Sc3Mn2Si3 (Cmcm) was studied in DFT-r2SCAN, where its shear modulus equals 75.1 GPa and its Young's modulus equals 180 GPa.

La2Au4AlGe3 (P-4m2) was studied in DFT-r2SCAN, where its shear modulus equals 39.8 GPa, its Young's modulus equals 106 GPa, its Poisson ratio equals 0.33, its density equals 10.4 g/cm³, its hydrostatic bulk modulus equals 101 GPa and its universal anisotropy index equals 0.50.

Ca4Au3Ga (Pmm2) was studied in DFT-r2SCAN, where its shear modulus equals 18.0 GPa, its Young's modulus equals 47.9 GPa, its Poisson ratio equals 0.33, its density equals 6.72 g/cm³, its hydrostatic bulk modulus equals 46.2 GPa and its universal anisotropy index equals 1.2.

Within r2SCAN+rVV10, Ba2TeF2 (I4/mmm) is found to have a shear modulus of 23 GPa and a Young's modulus of 58 GPa.

Within DFT-r2SCAN, Sm2Cr2C3 (C2/m) is found to have a shear modulus of 65.0 GPa, a Young's modulus of 170 GPa, a Poisson ratio of 0.31, a density of 7.40 g/cm³, a hydrostatic bulk modulus of 144 GPa and a universal anisotropy index of 0.84.

Y5Pd2In4 (Pbam) was studied in DFT-r2SCAN, where its shear modulus equals 37.7 GPa, its Young's modulus equals 96.4 GPa, its Poisson ratio equals 0.28, its density equals 6.91 g/cm³, its hydrostatic bulk modulus equals 71.8 GPa and its universal anisotropy index equals 0.32.

Ca2FeTaO6 (R3) was studied in r2SCAN+U+rVV10, where its shear modulus equals 83 GPa and its Young's modulus equals 213 GPa.

Within DFT-r2SCAN, Pb5SeS4 (I4/m) is found to have a shear modulus of 31 GPa and a Young's modulus of 78 GPa.

MoCrCoIr (Pmmm) was studied in DFT-r2SCAN, where its shear modulus equals 121 GPa, its Young's modulus equals 303 GPa, its Poisson ratio equals 0.26, its density equals 12.5 g/cm³, its hydrostatic bulk modulus equals 207 GPa and its universal anisotropy index equals 1.0.

Within r2SCAN+rVV10, BaBS3 (P1) is found to have a shear modulus of 10.5 GPa, a Young's modulus of 26.8 GPa, a Poisson ratio of 0.28, a density of 3.23 g/cm³, a hydrostatic bulk modulus of 13.4 GPa and a universal anisotropy index of 4.1.

Within DFT-r2SCAN, GaSbO4 (Cmmm) is found to have a shear modulus of 110 GPa, a Young's modulus of 281 GPa, a Poisson ratio of 0.28, a density of 6.56 g/cm³, a hydrostatic bulk modulus of 200 GPa and a universal anisotropy index of 1.4. In experiments on GaSbO4 (tetragonal, P42/mnm), the density is 6.57 g/cm³.

Li2PaWO6 (P-1) was studied in DFT-r2SCAN, where its shear modulus equals 63.9 GPa, its Young's modulus equals 165 GPa, its Poisson ratio equals 0.29, its density equals 7.43 g/cm³, its hydrostatic bulk modulus equals 131 GPa and its universal anisotropy index equals 0.64.

Within DFT-r2SCAN, Nb2RhIr3 (Cmmm) is found to have a shear modulus of 137 GPa, a Young's modulus of 355 GPa, a Poisson ratio of 0.30, a density of 15.8 g/cm³, a hydrostatic bulk modulus of 297 GPa and a universal anisotropy index of 0.37.

Within DFT-r2SCAN, LaNi2Zn (R-3m) is found to have a shear modulus of 33.9 GPa, a Young's modulus of 89.9 GPa, a Poisson ratio of 0.33, a density of 7.43 g/cm³, a hydrostatic bulk modulus of 86.3 GPa and a universal anisotropy index of 0.84.

Pr2MgSn4 (Pnma) was studied in DFT-PBEsol, where its shear modulus equals 28 GPa and its Young's modulus equals 72 GPa.

Within DFT-r2SCAN, YPt2Al2 (I4/mmm) is found to have a shear modulus of 28.6 GPa, a Young's modulus of 80.2 GPa, a Poisson ratio of 0.40, a density of 9.60 g/cm³, a hydrostatic bulk modulus of 135 GPa and a universal anisotropy index of 2.0.

Within DFT-r2SCAN, LaNiIn (P-62m) is found to have a shear modulus of 25.6 GPa, a Young's modulus of 69.2 GPa, a Poisson ratio of 0.35, a density of 7.74 g/cm³, a hydrostatic bulk modulus of 76.5 GPa and a universal anisotropy index of 1.4.

Within DFT-r2SCAN, W2IrPt (Pmmm) is found to have a shear modulus of 186 GPa, a Young's modulus of 472 GPa, a Poisson ratio of 0.27, a density of 20.8 g/cm³, a hydrostatic bulk modulus of 337 GPa and a universal anisotropy index of 0.87.

Within DFT-r2SCAN, Sc4AuZnGa2 (R-3m) is found to have a shear modulus of 45.6 GPa, a Young's modulus of 117 GPa, a Poisson ratio of 0.29, a density of 6.40 g/cm³, a hydrostatic bulk modulus of 91.6 GPa and a universal anisotropy index of 1.3.

Within DFT-r2SCAN, BaCuO2 (Cmcm) is found to have a shear modulus of 37 GPa and a Young's modulus of 96 GPa.

Co2AlO4 (Imma) was studied in r2SCAN+U, where its shear modulus equals 94.3 GPa, its Young's modulus equals 246 GPa, its Poisson ratio equals 0.31, its density equals 5.23 g/cm³, its hydrostatic bulk modulus equals 212 GPa and its universal anisotropy index equals 0.62.

Within r2SCAN+rVV10, ZnCrO4 (Cmcm) is found to have a shear modulus of 45 GPa and a Young's modulus of 115 GPa.

C3H14AgClN6OS3 (P-1) was studied in r2SCAN+rVV10, where its shear modulus equals 8.0 GPa, its Young's modulus equals 20.8 GPa, its Poisson ratio equals 0.30, its density equals 2.06 g/cm³, its hydrostatic bulk modulus equals 15.1 GPa and its universal anisotropy index equals 2.0.

Within DFT-r2SCAN, TiAg3 (P4/nmm) is found to have a shear modulus of 36 GPa and a Young's modulus of 97 GPa.